First-principles data

formula, symmetry, functional, result
B6TeO12, P6, HSE06, cell volume 313.9 Å³; number of formula units Z 2
TiTa, Cmmm, PBE, cell volume 70.68 Å³; number of formula units Z 2; volume per atom 17.67 Å³
YSnOS2, P4/nmm, r2SCAN+rVV10, cell volume (10 atoms) 199.7 Å³
Hf2CSn MAX phase, P63/mmc, HSE12s, cell volume 138.7 Å³; number of formula units Z 2
BaSc2B2O7, Cmcm, SevenNet-l3i5 (machine-learned potential), cell volume 671.6 Å³; number of formula units Z 4
monoclinic yttrium oxide, -, SevenNet-0 (machine-learned potential), cell volume (30 atoms) 424.2 Å³
ErEu2Si4, Cmcm, PBE+U, cell volume (28 atoms) 620.5 Å³
NpOF2, P63mc, r2SCAN+rVV10, cell volume 95.04 Å³; number of formula units Z 2
TiW2N3, P-6m2, MACE-MPA-0 (machine-learned potential), cell volume 59.15 Å³; number of formula units Z 1
GeSeS, I212121, r2SCAN, cell volume (12 atoms) 315.1 Å³
V3AsSe3, Cm, r2SCAN+rVV10, cell volume (14 atoms) 257.9 Å³
HoPt3, Pm-3m, revPBE+D3, cell volume (4 atoms) 65.88 Å³
GaAlNAs, P2221, PET-OMAD-S (machine-learned potential), cell volume (Z = 2) 128.6 Å³
CsBeSiH5, Pnnm, r2SCAN, cell volume (32 atoms) 575.4 Å³
CaMgAl, Imma, optB88-vdW, cell volume (Z = 4) 289.2 Å³
Sn4S3Se3Te2, Pm, rev-vdW-DF2, cell volume 317.0 Å³; number of formula units Z 1; volume per atom 26.41 Å³
Sr2AuAs, R-3m, PET-OMat-S (machine-learned potential), cell volume (hexagonal axes) 400.4 Å³; number of formula units Z 3; volume per atom 33.37 Å³
TiTaZn2, P4/mmm, r2SCAN, cell volume (Z = 1) 62.16 Å³
trigonal Cs3Sb2Br9, P-3m1, SevenNet-l3i5 (machine-learned potential), cell volume 573.5 Å³; number of atoms in the cell 14; volume per atom 40.96 Å³
Ba4Sb2O, I4mm, HSE06, cell volume (Z = 2) 511.3 Å³; volume per atom 36.52 Å³
CuAl, Fd-3m, MACE-MPA-0 (machine-learned potential), cell volume (Z = 8) 219.1 Å³
KNO2F(NO3), Amm2, r2SCAN, cell volume 276.1 Å³; number of formula units Z 2
Ca2AsI, R-3m, r2SCAN+rVV10, "cell volume (hexagonal axes, Z = 3) 365.0 Å³"
Na2HgSn, Cmcm, r2SCAN+rVV10, cell volume 442.9 Å³; number of formula units Z 4